Computed values

Q: What does DD-r²SCANH with spin-orbit coupling give for Ag₂TaVO₆ in #146?
A: The excess of the least direct gap over the band gap by DD-r2SCANH is 0.15 eV.

Q: What does DFT (PBEsol) give for Co₂ZrSi₂ in #139 (at 20 GPa) (remark: without LO-TO splitting)?
A: The highest zone-center phonon frequency is 594 cm-1.

Task: estimate the DFT (PBEsol) result for beta-cristobalite SiO₂ in #122 (+3% equibiaxial strain in (001)).
Answer: transverse speed of sound in a polycrystal 3.647 km/s and elastic Debye temperature 469.7 K
Experimentally, unstrained SiO2 (amorphous) has a Debye temperature of 492 K (low-temperature limit). Experimentally, unstrained SiO2 (amorphous, fused quartz) has a transverse speed of sound of 3.72 km/s (318 K, hypersonic, specimen A, Brillouin scattering).

Q: What does r2SCAN meta-GGA give for NaV₃Se₄ in #12?
A: The net magnetic moment is 0.0 μB/atom.

Task: estimate the rev-vdW-DF2 result for a nanosheet of HfZrSe₂Te₂ in #8 (2-layer).
Answer: cleavage energy 0.4 J/m2

Q: What does r2SCAN meta-GGA give for Nb₅Se₂S₂ in #12?
A: The volume is 18 Å³/atom.

Task: estimate the r²SCAN+U result for BaAgCoF6 in F-43m.
Answer: volume 14 Å³/atom

Q: What does r²SCAN+rVV10 give for (CO₂)(Br₂) in #14?
A: The volume is 22 Å³/atom.

Task: estimate the LDA (rigid bands) result for H|Si6|H with 4.5×10¹² electrons per cm².
Answer: Stark shift of the gap -79 meV, gate voltage 0.770 V and capacitance-equivalent thickness 1.97 nm

Q: What does HSE06 hybrid DFT give for BaGa₂Se₄ in #82?
A: The computed least direct gap is 3.05 eV.

Q: What does PET-MAD-S 1.6 (machine-learned potential) give for TiSiC₂ in #115 (-0.8% equibiaxial strain in (110))?
A: The energy relative to the unstrained cell is 1.116 meV/atom and the mean in-plane stress, positive in tension is -1.909 GPa.

Task: estimate the r²SCANh result for MgBe2P2 in P-3m1.
Answer: volume 14 Å³/atom

Q: What does PBEsol, harmonic give for Y₄AsP₂ in #15?
A: The lowest optical phonon at Γ (negative if imaginary) by PBEsol is 86 cm⁻¹, the highest phonon at Γ without the LO shift by PBEsol is 313 cm⁻¹, the lowest phonon among the waves that double the cell (negative if imaginary) by PBEsol is 51 cm⁻¹, the most imaginary phonon (negative, or 0 if there is none) by PBEsol is 0 cm⁻¹, the top of the phonon spectrum by PBEsol is 313 cm⁻¹ and the mean phonon frequency by PBEsol is 184 cm⁻¹.

Q: What does r²SCAN+D3(BJ) give for Ga₃PAs₂(100) surface in #119 (5.9 Å slab)?
A: The surface ionization energy is 5.3 eV.

Task: estimate the r2SCAN meta-GGA result for CaRuBeH6 in P3m1.
Answer: formation energy -0.4 eV/atom

Q: What does r²SCAN+rVV10 give for Hg2UO4 in R-3m?
A: The shear modulus is 12.2 GPa and the Young's modulus is 35.2 GPa.